Simulation summary

EAM (force field) run on CoCu5 [P4/mmm] finished: cell volume V = 70.26 Å³, number of formula units Z = 1, volume per atom = 11.71 Å³
r2SCAN+rVV10 run on ilmenite-type MgGeO3 [R-3, rhombohedral] finished: cell volume V (hexagonal axes, 30 atoms) = 288.9 Å³
DFT-r2SCAN run on Cs2NaPrF6 [Fm-3m] finished: cell volume V (40 atoms) = 784.0 Å³
DFT-r2SCAN run on CaGa5Si3 [Pm] finished: cell volume V (Z = 2) = 362.3 Å³, volume per atom = 20.13 Å³